First-principles data

We ran GGA-PBEsol on SrLa2SnO6 (R3) and found that its cell volume (hexagonal axes, 30 atoms) is 466.3 Å³.
When NaAlTe2 (#166) is calculated with r²SCAN, the volume of the unit cell (hexagonal axes, 12 atoms) is 325.6 Å³ and the volume per atom is 27.14 Å³.
We ran r²SCAN on Cu2TcI6 (#14) and found that its volume of the unit cell (18 atoms) is 578.2 Å³ and its volume per atom is 32.12 Å³.
We ran r²SCAN on Co3Fe3O8 (#8) and found that its volume of the unit cell is 283.6 Å³ and its number of formula units Z is 2.
We ran GGA-PBEsol on In4GeBi2Te (#121) and found that its unit cell volume (16 atoms) is 560.7 Å³ and its volume per atom is 35.04 Å³.
When Co4Al3Ni3 (#156) is calculated with HSE, the conventional cell volume (10 atoms) is 125.5 Å³.
When copper indium telluride (CuInTe2) (#6) is calculated with rev-vdW-DF2, the volume of the conventional unit cell is 113.0 Å³, the number of atoms in the cell is 4 and the volume per atom is 28.24 Å³.
We ran rVV10 on Pt2Te3S (#164) and found that its cell volume is 302.1 Å³ and its number of formula units Z is 2.
When Sc6Ge5 (#72) is calculated with r²SCAN, the unit cell volume is 867.7 Å³ and the number of atoms in the cell is 44.
We ran GFN1-xTB (tight binding) on hcp tin and found that its unit cell volume is 40.11 Å³, its number of atoms in the cell is 2 and its volume per atom is 20.06 Å³.
We ran GGA-PBEsol on Te (P4/mmm) and found that its volume of the unit cell is 31.26 Å³ and its number of atoms in the cell is 1.
We ran GGA-PBEsol on Lu2AsO2 (#139) and found that its unit-cell volume (Z = 2) is 166.4 Å³.
We ran r²SCAN on CaBe2Ge2-type SrPd2Sb2 and found that its volume of the unit cell (10 atoms) is 234.6 Å³.
We ran rSCAN on TiTaWGa (#216) and found that its unit cell volume is 258.7 Å³, its number of formula units Z is 4 and its volume per atom is 16.17 Å³.
When magnesium (Mg) (#229) is calculated with GGA-PBE, the volume of the unit cell (2 atoms) is 45.59 Å³ and the volume per atom is 22.80 Å³.
When Hf2NbTe6 (P-31m) is calculated with HSE06+D3(BJ), the cell volume is 235.7 Å³ and the number of formula units Z is 1.
When Mo3Al2Si4 (#5) is calculated with r²SCAN, the volume of the unit cell (Z = 2) is 249.7 Å³.
When ZrRu3B (#221) is calculated with rev-vdW-DF2, the cell volume V (Z = 1) is 69.40 Å³ and the volume per atom is 13.88 Å³.
When ZnMoTeO6 (#18) is calculated with HSE, the conventional cell volume is 246.4 Å³ and the number of atoms in the cell is 18.
We ran GGA-PBEsol on VWCS (#160) and found that its volume of the conventional unit cell (hexagonal axes) is 143.0 Å³, its number of formula units Z is 3 and its volume per atom is 11.91 Å³.
When Sc4GaAlAs6 (#156) is calculated with r²SCAN, the volume of the conventional unit cell (12 atoms) is 317.5 Å³.
We ran SevenNet-0 (machine-learned potential) on fluorite-type platinum dialuminide and found that its volume of the unit cell is 210.4 Å³ and its number of atoms in the cell is 12.
When LaAuSb (P63/mmc) is calculated with r2SCAN+rVV10, the volume of the conventional unit cell (12 atoms) is 319.8 Å³.
When HoOs2Si2 (I4/mmm) is calculated with r²SCAN, the unit cell volume is 165.2 Å³, the number of atoms in the cell is 10 and the volume per atom is 16.52 Å³.